| Crystal | Space group | System | Functional | Remark | Result |
|---|---|---|---|---|---|
| Pt5CuZn4 | P4/mmm | - | r2SCAN meta-GGA | - | D_calc 15.36 g/cm³; ⟨dNN⟩ 2.649 Å; unit-cell parameter a 2.855 Å; c lattice constant 17.25 Å; mean bond length between the Cu site and its 12 nearest neighbours 2.708 Å |
| C(0001) (P6_3/mmc)/Te(10-10) (P3_121) stack | - | - | r²SCAN+rVV10 | this method failed a lab check: work of separation | work of separation 0.25 J/m2 |
| Ti-Co-Al compound TiCo6Al5 | Cmmm | neutral Al vacancy (V_Al) (site 3 of 3), 36-atom cell | HSE06 hybrid DFT | - | DOS near EF (about ±0.4 eV) 0.252 states/eV per atom |
| Rb2WO4 | C2/m | Ba on Rb's site, site 4i at 0.01 0 0.24 | HSE06 hybrid DFT | further charges may be stable | donor level (+/0) above Ev 5.48 eV; donor level (+/0) below Ec 0.70 eV |
| Na3AsS3 | P2_13 | - | r²SCAN shifted to the HSE06 gap | - | photon energy at which the direct absorption coefficient reaches 10 μm⁻¹ 3.53 eV; α_direct at λ = 589 nm 0.00 per μm; ideal solar cell efficiency for a 0.5 μm thick absorber with direct absorption only 1.1 % |
| lanthanum nickel copper carbide (La2NiCuC) | P4/mmm | - | r2SCAN meta-GGA | - | C_abs/V of a small sphere in water (400–700 nm) 23 μm²/μm³; C_abs/V of a small sphere in water (700–1350 nm) 7.3 μm²/μm³ |
| cesium plutonium selenide (Cs2PuSe3) | C2/c | - | r²SCAN+rVV10 | - | net magnetization 0.7 μ_B/atom |
| BiSiTe3 | R-3 | Te vacancy (V_Te), in the growth that favours it most | r²SCAN+rVV10 with HSE06 band edges | further charges may be stable | formation energy ΔEf with the Fermi level at the center of the bandgap 1.61 eV |
| Zr-Pd-Au-Al compound Zr3PdAu2Al3 | P-62m | - | r2SCAN meta-GGA | - | Zr 4d contribution to N(EF) in states per eV per Zr atom 0.58; Pd 4d contribution to N(EF) in states per eV per Pd atom 0.092; Au 5d contribution to N(EF) in states per eV per Au atom 0.087; Al 3p contribution to N(EF) in states per eV per Al atom 0.19 |
| P63/mmc MoSe2(0001) on R-3 MgPdF6(0001) | - | - | r²SCAN+rVV10 | - | work of separation 0.47 J/m2; d_min (film–substrate) 2.95 Å; potential step due to the interface dipole -2.92 eV |
| indium gallium nitride (InGaN2) | I-42d | -0.5% biaxial strain in the (001) plane | GGA-PBEsol | - | E_strain 0.406 meV per atom; mean in-plane stress (negative in compression) -0.937 GPa |
| MgLi2SiS4 | Aem2 | - | GGA-PBEsol | - | R at 589 nm 16.96 %; index of refraction at 589 nm 2.391; index of refraction at 193 nm 2.200; extinction coefficient k at 193 nm 1.353 |
| NbRuIrCu | Pmmm | - | optB88-vdW | - | average volume per atom 15 Å^3/atom |
| InCrSbO6 | P4_2nm | at 300 K | r²SCAN+U | - | cubic anharmonic force as a percentage of the harmonic force at classical thermal displacements 14; % of heat-carrying phonon scattering from 4ph processes 3; wave-like tunneling share of κL in percent 4 |
| Ti-Ag-Zn compound Ti2AgZn | P4mm | - | r2SCAN meta-GGA | - | unscreened Drude plasma frequency ħω_p 3.65 eV; minimum Drude plasma frequency over polarization directions 3.55 eV; lowest bulk plasmon energy 12.38 eV; LSPR quality factor −ε′/ε″ (λ = 633 nm) 0.21; solar absorptance αs (opaque) 39 %; light transmittance τv of a 10 nm layer 19 % |
| TaNb6Pd | I4/mmm | - | r2SCAN meta-GGA | - | (ρλ)_max (worst transport axis) 16.6 ×10⁻¹⁶ Ω m² |
| Li3V2(HPO4)2(PO4)2 | P1 | - | r²SCAN+U shifted to the HSE06 gap | - | computed absorption onset relative to the band gap 0.10 eV; photon energy at which the direct absorption coefficient reaches 10 μm⁻¹ 1.90 eV; ideal solar cell efficiency for a 0.5 μm thick absorber with direct absorption only 13.5 % |
| Hf-Cr-Ru compound Hf5CrRu4 | Pmma | - | r2SCAN meta-GGA | - | shortest Hf–Cr distance 2.74 Å; shortest Hf–Ru distance 2.79 Å |
| Cr-Rh-Ga compound CrRh3Ga2 | P-3m1 | - | r2SCAN meta-GGA | - | Ga quadrupolar coupling magnitude 2.54 MHz; highest ν_NQR(Ga) 1.35 MHz |
| iridium palladium oxide (IrPdO4) | Cmmm | +0.75% biaxial strain in the (001) plane | HSE06 hybrid DFT | - | net magnetization 0.2 μ_B/atom |
| La-Ag-Al compound La2Ag7Al3 | P2/m | - | r2SCAN meta-GGA | - | average volume per atom 20 Å^3/atom |
| Pd5Ga2Sn | I4/mcm | - | r2SCAN meta-GGA | - | mean Pd Bader volume 17.0 Å3; mean Ga Bader volume 11.7 Å3; mean Sn Bader volume 16.3 Å3 |
| C5H5BrCuN3O2 | P21/c | - | r²SCAN+rVV10 shifted to the HSE06 gap | - | computed absorption onset relative to the band gap 0.12 eV; photon energy at which the direct absorption coefficient reaches 10 μm⁻¹ 3.49 eV; α_direct at λ = 589 nm 3.3 per μm; ideal solar cell efficiency for a 0.5 μm thick absorber with direct absorption only 22.9 % |
| CaGeTe2 | R-3m | - | HSE06 hybrid DFT | - | computed bandgap energy 2.1 eV |